{"formula": "chalcopyrite CuGaS2", "sg": "I-42d", "xc": "DFT (r2SCAN)", "electron mass in the lightest direction [mₑ]": 0.18, "electron mass in the heaviest direction [mₑ]": 0.19, "density-of-states mass of the electrons [mₑ]": 0.18, "electrons' distance to the next band at their edge [eV]": 1.10, "electrons' least distance to the next band, among the states near their edge [eV]": 1.03, "distance from the electrons' edge to the other spin's [eV]": 0.00, "experiment": "electron mass 0.13 m_e (phase-shift-difference)"}
{"formula": "InSnSeCl", "sg": "Pmn21", "xc": "DFT (r2SCAN)", "electron mass in the lightest direction [mₑ]": 0.13, "electron mass in the heaviest direction [mₑ]": 0.52, "density-of-states mass of the electrons [mₑ]": 0.39, "electrons' distance to the next band at their edge [eV]": 0.82, "electrons' least distance to the next band, among the states near their edge [eV]": 0.63, "hole mass in the lightest direction [mₑ]": 0.11}
{"formula": "LiHoS2", "sg": "R-3m", "xc": "r²SCAN+rVV10", "electron mass in the lightest direction [mₑ]": 0.42, "electron mass in the heaviest direction [mₑ]": 0.53, "density-of-states mass of the electrons [mₑ]": 1.15, "electrons' distance to the next band at their edge [eV]": 3.42, "electrons' least distance to the next band, among the states near their edge [eV]": 2.99, "hole mass in the lightest direction [mₑ]": 0.43}